DFT results

Ga₃AlAsSb₃ (Cm) | MACE-MPA-0 (machine-learned potential) | unit cell volume 451.5 Å³ | number of formula units Z 2
NaYIn₂F₆ (Fm3̄m) | PBE | unit cell volume 722.0 Å³ | number of atoms in the cell 40 | volume per atom 18.05 Å³